Simulation summary

monoclinic NaAgMnCl6 (#5) / HSE06 / largest unsigned sphere-projected magnetic moment among manganese sites 3.73 μ_B / largest unsigned sphere-projected magnetic moment among silver sites 0.42 μ_B
triclinic NiIn(BO3)2 (#2) / HSE06 / largest unsigned sphere-projected magnetic moment among nickel sites 0.94 μ_B
monoclinic KBaMnCl5 (#15) / HSE06 / largest unsigned sphere-projected magnetic moment among manganese sites 4.35 μ_B
orthorhombic Re2O3(PO4)2 (#62) / HSE06 / largest unsigned sphere-projected magnetic moment among rhenium sites 0.26 μ_B
Ni3VSe2S2 (Cmm2) / HSE06 / largest unsigned sphere-projected magnetic moment among nickel sites 0.94 μ_B / largest unsigned sphere-projected magnetic moment among vanadium sites 0.13 μ_B
trigonal CaMgCoF6 (#163) / HSE06 / largest unsigned sphere-projected magnetic moment among cobalt sites 2.66 μ_B
CaRuO4 (P-1) / HSE06 / largest unsigned sphere-projected magnetic moment among ruthenium sites 0.84 μ_B / largest unsigned sphere-projected magnetic moment among oxygen sites 0.28 μ_B
trigonal BaSb(PO4)2 (#147) / HSE06 / largest unsigned sphere-projected magnetic moment among antimony sites 0.19 μ_B
K2Tl2MnCl6 (C2/m) / HSE06 / largest unsigned sphere-projected magnetic moment among manganese sites 4.52 μ_B
K2Cu2Cl7 (P-1) / HSE06 / largest unsigned sphere-projected magnetic moment among copper sites 0.43 μ_B
Ba4GaNb3O12 (Im-3m) / HSE06 / largest unsigned sphere-projected magnetic moment among niobium sites 0.32 μ_B
Li3MnRuO6 (C2) / HSE06 / largest unsigned sphere-projected magnetic moment among manganese sites 2.65 μ_B / largest unsigned sphere-projected magnetic moment among ruthenium sites 1.65 μ_B / largest unsigned sphere-projected magnetic moment among oxygen sites 0.14 μ_B
tetragonal BaGdCuFeO5 (#99) / HSE06 / largest unsigned sphere-projected magnetic moment among gadolinium sites 6.90 μ_B / largest unsigned sphere-projected magnetic moment among iron sites 3.75 μ_B / largest unsigned sphere-projected magnetic moment among copper sites 0.68 μ_B / largest unsigned sphere-projected magnetic moment among oxygen sites 0.23 μ_B
NaCuAlF6 (P-31c) / HSE06 / largest unsigned sphere-projected magnetic moment among copper sites 0.83 μ_B
monoclinic Li2Mn(SO4)2·2H2O (#14) / HSE06 / largest unsigned sphere-projected magnetic moment among manganese sites 4.29 μ_B
monoclinic LiCeSn2Br8 (#10) / HSE06 / largest unsigned sphere-projected magnetic moment among cerium sites 0.99 μ_B
PbMnO3 (P2/c) / HSE06 / largest unsigned sphere-projected magnetic moment among manganese sites 2.83 μ_B
orthorhombic Fe2(HPO3)F2 (#62) / HSE06 / largest unsigned sphere-projected magnetic moment among iron sites 3.48 μ_B
monoclinic Mn2SnF8 (#12) / HSE06 / largest unsigned sphere-projected magnetic moment among manganese sites 4.26 μ_B
cubic TaNi3S4 (#215) / HSE06 / largest unsigned sphere-projected magnetic moment among nickel sites 0.94 μ_B
Ni2InO4 (Fd-3m) / HSE06 / largest unsigned sphere-projected magnetic moment among nickel sites 1.47 μ_B
Ba2Pb2YCu3O8 (P2221) / HSE06 / largest unsigned sphere-projected magnetic moment among copper sites 0.67 μ_B
MnVO3-I / HSE06 / largest unsigned sphere-projected magnetic moment among manganese sites 4.10 μ_B / largest unsigned sphere-projected magnetic moment among vanadium sites 0.78 μ_B
triclinic SrCaCoO4 (#2) / HSE06 / largest unsigned sphere-projected magnetic moment among cobalt sites 3.02 μ_B / largest unsigned sphere-projected magnetic moment among oxygen sites 0.44 μ_B
tetragonal CeInOS2 (#129) / HSE06 / largest unsigned sphere-projected magnetic moment among cerium sites 0.84 μ_B
monoclinic BaMo2(P2O7)2 (#15) / HSE06 / largest unsigned sphere-projected magnetic moment among molybdenum sites 1.77 μ_B
rhombohedral La2CoGeO6 (#148) / HSE06 / largest unsigned sphere-projected magnetic moment among cobalt sites 2.61 μ_B
triclinic CsY10C4I18 (#2) / HSE06 / largest unsigned sphere-projected magnetic moment among yttrium sites 0.11 μ_B
monoclinic CuPtCl5 (#15) / HSE06 / largest unsigned sphere-projected magnetic moment among copper sites 0.25 μ_B
monoclinic La2ZnMnO6 / HSE06 / largest unsigned sphere-projected magnetic moment among manganese sites 2.63 μ_B
CuFe3(PO4)4 (Pm) / HSE06 / largest unsigned sphere-projected magnetic moment among iron sites 4.05 μ_B / largest unsigned sphere-projected magnetic moment among oxygen sites 0.10 μ_B
trigonal KFeTeO6 (#149) / HSE06 / largest unsigned sphere-projected magnetic moment among iron sites 2.73 μ_B